Calculated properties

1. Ba2U(SH)S4 (#36): r²SCAN+rVV10 V/N 25.4 Å³ per atom
2. Sr2RhPdGa4 (Amm2): r2SCAN meta-GGA V/N 21.5 Å³ per atom
3. ZnMoN2 (#186): DFT (PBEsol) V/N 10.4 Å³ per atom
4. SiTe (#36): HSE06+D3(BJ) V/N 26.5 Å³ per atom